Computed values

face-centered cubic platinum by AM05 => cell volume V 59.59 Å³, number of atoms in the cell 4
Tm2UO6 in Immm by DFT-r2SCAN => unit cell volume 216.2 Å³, number of formula units Z 2
tetragonal HfTiPd2Cu2Al2 in P-4m2, tetragonal by PET-MAD-S 1.6 (machine-learned potential) => cell volume 118.9 Å³, number of formula units Z 1
orthorhombic Pd3Al5 in Pmmm, orthorhombic by MACE-MPA-0 (machine-learned potential) => unit-cell volume (Z = 1) 117.2 Å³
K3Br2Cl in P-3m1 by r2SCAN+rVV10 => volume of the unit cell 200.1 Å³, number of formula units Z 1, volume per atom 33.35 Å³
tetragonal Sr2Mg2Hg in I4/mmm, tetragonal by DFT-r2SCAN => volume of the unit cell 315.5 Å³, number of formula units Z 2
monoclinic MgZnBeO3 in Cc, monoclinic by DFT-r2SCAN => cell volume (48 atoms) 468.0 Å³
cubic FeNi in Pm-3m, cubic by vdW-DF-cx => volume of the unit cell (Z = 1) 22.24 Å³, volume per atom 11.12 Å³
hexagonal Sc2Ti2CuP4 in P-6m2, hexagonal by DFT-r2SCAN => volume of the unit cell 146.2 Å³, number of formula units Z 1, volume per atom 16.25 Å³
monoclinic Ba2Al6SnTe12 in C2, monoclinic by DFT-r2SCAN => cell volume V 2959 Å³, number of formula units Z 4
orthorhombic WPd4Cu in Pmmm, orthorhombic by DFT-r2SCAN => conventional cell volume 86.58 Å³, number of atoms in the cell 6
orthorhombic MgZnSe2 in Pmn2_1, orthorhombic by r2SCAN+rVV10 => unit-cell volume 193.5 Å³, number of formula units Z 2
tetragonal Mg2Pb2SeTe3 in P-4m2, tetragonal by DFT-PBEsol => cell volume V 302.0 Å³, number of formula units Z 1
CdSiP2 in I-42d by DFT-r2SCAN => unit cell volume 339.8 Å³, number of formula units Z 4
cubic Rb3Sn4Cl12 in Im-3, cubic by r2SCAN+rVV10 => unit cell volume (Z = 2) 1243 Å³
CeIr2 in Fd-3m by BLYP => unit-cell volume (Z = 8) 468.5 Å³